Computed values

[r2SCAN+SOC] Ba2Sb2O2Se3 (No. 12) (remark: The undoped crystal's own electrons and holes change the coefficient by 10 μV/K or more up to 10¹⁸ per cm³ at 900 K, and the second set's often at heavier doping and lower temperature too. Those values hang on the gap, and on giving electrons and holes the same relaxation time. r2SCAN usually makes a gap too narrow. HSE06 gives these bands a gap of 1.39 eV): relaxation-time-normalized electrical conductivity of the undoped crystal at 600 K = 0.00022 ×10¹⁸ per Ω m s, relaxation-time-normalized electrical conductivity of the undoped crystal at 900 K = 0.014 ×10¹⁸ per Ω m s
[r2SCAN+SOC] In2F3 (No. 12): relaxation-time-normalized electrical conductivity of the undoped crystal at 600 K = 2.1e-05 ×10¹⁸ per Ω m s, relaxation-time-normalized electrical conductivity of the undoped crystal at 900 K = 0.0024 ×10¹⁸ per Ω m s
[r2SCAN+SOC] ZnInGaTeSe3 (No. 1): relaxation-time-normalized electrical conductivity of the undoped crystal at 900 K = 0.00051 ×10¹⁸ per Ω m s
[HSE06+SOC] TeS2 (No. 5): intrinsic conductivity normalised by the scattering time τ along the axis of highest σ at 900 K = 0.00024 ×10¹⁸ per Ω m s, σ/τ (no doping, second principal direction, T = 900 K) = 0.00022 ×10¹⁸ per Ω m s, undoped σ/τ along the least conducting axis at 900 K = 7.5e-05 ×10¹⁸ per Ω m s
[HSE06+SOC] Ba7Bi4O (No. 12): intrinsic conductivity normalised by the scattering time τ along the axis of highest σ at 600 K = 0.00023 ×10¹⁸ per Ω m s, intrinsic conductivity normalised by the scattering time τ along the axis of highest σ at 900 K = 0.013 ×10¹⁸ per Ω m s, σ/τ (no doping, second principal direction, T = 600 K) = 0.00017 ×10¹⁸ per Ω m s, σ/τ (no doping, second principal direction, T = 900 K) = 0.0088 ×10¹⁸ per Ω m s, undoped σ/τ along the least conducting axis at 600 K = 0.00014 ×10¹⁸ per Ω m s, undoped σ/τ along the least conducting axis at 900 K = 0.0074 ×10¹⁸ per Ω m s
[r2SCAN+SOC] Ba3V2Se8 (No. 166) (remark: The undoped crystal's own electrons and holes change the coefficient by 10 μV/K or more up to 10¹⁸ per cm³ at 900 K, and the second set's often at heavier doping and lower temperature too. Those values hang on the gap, and on giving electrons and holes the same relaxation time. r2SCAN usually makes a gap too narrow. HSE06 gives these bands a gap of 1.50 eV): relaxation-time-normalized electrical conductivity of the undoped crystal at 600 K = 0.0013 ×10¹⁸ per Ω m s, relaxation-time-normalized electrical conductivity of the undoped crystal at 900 K = 0.043 ×10¹⁸ per Ω m s
[r2SCAN+SOC] LaCoAl4 (Pmma) (remark: The undoped crystal's own electrons and holes change the coefficient by 10 μV/K or more up to 10²⁰ per cm³ at 300 K, up to 10²¹ at 600 K and up to 10²¹ at 900 K, and the second set's often at heavier doping and lower temperature too. Those values, of which some even have their sign reversed, hang on the overlap, and on giving electrons and holes the same relaxation time. HSE06 gives these bands no gap): relaxation-time-normalized electrical conductivity of the undoped crystal at room temperature = 59 ×10¹⁸ per Ω m s, relaxation-time-normalized electrical conductivity of the undoped crystal at 600 K = 67 ×10¹⁸ per Ω m s, relaxation-time-normalized electrical conductivity of the undoped crystal at 900 K = 75 ×10¹⁸ per Ω m s
[r2SCAN+SOC] Sc2Pt3Si2 (No. 55) (remark: The undoped crystal's own electrons and holes change the coefficient by 10 μV/K or more up to 10²¹ per cm³ at 300 K, up to 10²¹ at 600 K and up to 10²¹ at 900 K, and the second set's often at heavier doping and lower temperature too. Those values hang on the overlap, and on giving electrons and holes the same relaxation time. HSE06 gives these bands no gap): relaxation-time-normalized electrical conductivity of the undoped crystal parallel to the a axis at room temperature = 25 ×10¹⁸ per Ω m s, relaxation-time-normalized electrical conductivity of the undoped crystal parallel to the a axis at 600 K = 28 ×10¹⁸ per Ω m s, relaxation-time-normalized electrical conductivity of the undoped crystal parallel to the a axis at 900 K = 31 ×10¹⁸ per Ω m s, intrinsic b-axis conductivity per unit relaxation time (σ_b/τ) at room temperature = 70 ×10¹⁸ per Ω m s, intrinsic b-axis conductivity per unit relaxation time (σ_b/τ) at T = 600 K = 68 ×10¹⁸ per Ω m s, intrinsic b-axis conductivity per unit relaxation time (σ_b/τ) at T = 900 K = 65 ×10¹⁸ per Ω m s